Calculated properties

crystal & space group & method & energy above hull [meV/atom] & cohesive energy [eV/atom] & states at Fermi level [per eV per atom] & unenhanced Sommerfeld coefficient [mJ/(mol K²)] & density [g/cm³] & formation energy with spin-orbit coupling [eV/atom] \\
\hline
Sr$_3$RhSn$_3$ & C2/m, #12 & r2SCAN & 29 & 3.67 & 0.52 & 8.61 & 5.64 & -0.727 \\
CrFe5Pt6 & Cmmm & r2SCAN & 8 & 5.43 & 0.63 & 17.8 & 14.86 & -0.342 \\